compound  space group  system  theory  remark  work function [eV]
Tb2Fe3Al  P63/mmc  (0001) surface  r²SCAN  -  2.99
Ti9O2N4  P-3c1  (11-26) surface  r²SCAN  -  3.06
Mg2Ag  I4/mmm  (001) surface  r²SCAN  -  3.30
Ga3Al  Cmmm  (010) surface, ending in GaAl over 2 Ga  r²SCAN  -  4.32
Ti5Sn  Cmmm  (131) surface  r²SCAN  -  4.22
CaZn2Ge2  I4/mmm  (112) surface  r²SCAN  -  4.17
Ni5In3Sn2  Cmcm  (010) surface, 12.7 Å film  HSE06  -  4.54
Ba2LaO3  Immm  (010) surface, 10.6 Å film  r²SCAN  -  2.52
Ti2TaMn3  P4/mmm  (110) surface, 8.4 Å film  PBEsol  doubtful  4.69
MgYPt2  Fm-3m  (110) surface, 4.7 Å film  r²SCAN  -  3.19
L10 PdAu  -  (100) surface  r²SCAN  -  5.05
Th2Ge  I4/mcm  (101) surface  r²SCAN  -  2.97
LaAu3Ge  Cm  (10-1) surface, ending in Ge over La  r²SCAN  -  4.20
Y5Ir3  P4/ncc  (001) surface, terminated by Ir over 4 Y and 4 Ir  r²SCAN  -  3.43
Zr2S  Pnma  (001) surface  r2SCAN+rVV10  -  3.58
BaZnSbF  P4/nmm  (102) surface, ending in ZnF over Sb  r²SCAN  -  3.26